formula; symmetry; method; result
Sc4CoPt3; I4/mmm; DFT-r2SCAN; "CIE L* 75; CIELAB a* (+ red, − green) 5; b* value 16; chroma (C*_ab) 17"
TiV5; Cmmm; DFT-r2SCAN; "⟨V_Bader⟩(Ti) 12.0 Å^3; ⟨V_Bader⟩(V) 14.8 Å^3"
BaAg2Se2; I4/mmm; r²SCAN+rVV10; "V_zz(Ag) -1.14 ×10²¹ V/m²; (V_xx − V_yy)/V_zz at the Ag site 0.00; V_zz(Ba) 0.83 ×10²¹ V/m²; (V_xx − V_yy)/V_zz at the Ba site 0.00; absolute value of the nuclear quadrupole coupling constant of barium 4.72 MHz; max. NQR freq. (Ba) 2.36 MHz"
Cr2CoRu; Pmmm; DFT-r2SCAN; "interband part of Im ε(ω) at a photon energy of 3 eV 23; interband part of Im ε(ω) at a photon energy of 5 eV 10"